Calculations on SrMg3Ga2 in C2/m with DFT-r2SCAN yield a resistivity × MFP, worst axis of 37.8 ×10⁻¹⁶ Ω m². Calculations on Bi2AuTe in R-3m with r2SCAN+rVV10 yield a resistivity × MFP, worst axis of 9.70 ×10⁻¹⁶ Ω m². With DFT-r2SCAN, we obtain for W2V in Fmmm a resistivity × MFP, worst axis of 9.42 ×10⁻¹⁶ Ω m². With DFT-r2SCAN, we obtain for PtPd4V5 in P4/mmm a resistivity × MFP, worst axis of 10.3 ×10⁻¹⁶ Ω m². With DFT-r2SCAN, we obtain for ZnCuPdY in R3m a resistivity × MFP, worst axis of 18.8 ×10⁻¹⁶ Ω m². Calculations on Pt2Mg3Si2 in Pbcm with DFT-r2SCAN yield a resistivity × MFP, worst axis of 43.4 ×10⁻¹⁶ Ω m². With DFT-r2SCAN, we obtain for Sn3Rh6SrSb in P-6m2 a resistivity × MFP, worst axis of 25.5 ×10⁻¹⁶ Ω m². With r2SCAN+rVV10, we obtain for SnCu2Te4 in I-42m a resistivity × MFP, worst axis of 21.7 ×10⁻¹⁶ Ω m². With DFT-r2SCAN, we obtain for Hf3N2 in P-3m1 a resistivity × MFP, worst axis of 16.0 ×10⁻¹⁶ Ω m². With DFT-r2SCAN, we obtain for LaNiRhGaSn in P4/nmm a resistivity × MFP, worst axis of 21.5 ×10⁻¹⁶ Ω m². With DFT-r2SCAN, we obtain for GaY6As2Se3 in C2/m a resistivity × MFP, worst axis of 39.3 ×10⁻¹⁶ Ω m². Calculations on Ba2Pd2Ga in Fdd2 with DFT-r2SCAN yield a resistivity × MFP, worst axis of 40.3 ×10⁻¹⁶ Ω m². Calculations on TiCr3Ge2C2 in P3m1 with DFT-r2SCAN yield a resistivity × MFP, worst axis of 35.5 ×10⁻¹⁶ Ω m² and a spin polarization P of the electric current of 16 %. Calculations on SnZn5Ag7 in Imm2 with DFT-r2SCAN yield a resistivity × MFP, worst axis of 19.2 ×10⁻¹⁶ Ω m². Calculations on CuIr5Ti6 in Immm with DFT-r2SCAN yield a resistivity × MFP, worst axis of 14.6 ×10⁻¹⁶ Ω m². Calculations on LaZrPd2 in P4/mmm with DFT-r2SCAN yield a resistivity × MFP, worst axis of 15.9 ×10⁻¹⁶ Ω m². With DFT-r2SCAN, we obtain for Zn8Ag4La in I4/mmm a resistivity × MFP, worst axis of 13.7 ×10⁻¹⁶ Ω m². With DFT-r2SCAN, we obtain for AuAgY in I4mm a resistivity × MFP, worst axis of 17.0 ×10⁻¹⁶ Ω m². With DFT-r2SCAN, we obtain for ZnIr4Y2Si3 in P-4m2 a resistivity × MFP, worst axis of 17.6 ×10⁻¹⁶ Ω m². Calculations on Ru5WTi6 in Immm with DFT-r2SCAN yield a resistivity × MFP, worst axis of 12.5 ×10⁻¹⁶ Ω m². With DFT-r2SCAN, we obtain for La2Mo2Ge2C in C2/m a resistivity × MFP, worst axis of 46.9 ×10⁻¹⁶ Ω m². With DFT-r2SCAN, we obtain for Sr2LaPd9 in P63/mmc a resistivity × MFP, worst axis of 23.6 ×10⁻¹⁶ Ω m². Calculations on Sc5Ni2Ga5 in C2/m with DFT-r2SCAN yield a resistivity × MFP, worst axis of 21.2 ×10⁻¹⁶ Ω m². With DFT-r2SCAN, we obtain for Pt4Lu3 in R-3 a resistivity × MFP, worst axis of 26.0 ×10⁻¹⁶ Ω m². Calculations on Ga3Ta2Sc4N3 in C2/c with DFT-r2SCAN yield a resistivity × MFP, worst axis of 109 ×10⁻¹⁶ Ω m². Calculations on CuCaBaS3 in C2/m with DFT-r2SCAN yield a resistivity × MFP, worst axis of 658 ×10⁻¹⁶ Ω m². With DFT-r2SCAN, we obtain for InZnZr6 in P4/mmm a resistivity × MFP, worst axis of 14.6 ×10⁻¹⁶ Ω m². Calculations on Al4Y5La in P4/mmm with DFT-r2SCAN yield a resistivity × MFP, worst axis of 49.2 ×10⁻¹⁶ Ω m². Calculations on Zn2IrRh9 in P4/mmm with DFT-r2SCAN yield a resistivity × MFP, worst axis of 12.2 ×10⁻¹⁶ Ω m². Calculations on NiTi2As in P2_1/m with DFT-r2SCAN yield a resistivity × MFP, worst axis of 29.0 ×10⁻¹⁶ Ω m². With DFT-r2SCAN, we obtain for SrNiAsH in P4/nmm a resistivity × MFP, worst axis of 332 ×10⁻¹⁶ Ω m². With DFT-r2SCAN, we obtain for GaAu2Ti3 in P4/mmm a resistivity × MFP, worst axis of 26.2 ×10⁻¹⁶ Ω m² and a spin polarization P of the electric current of 2 %.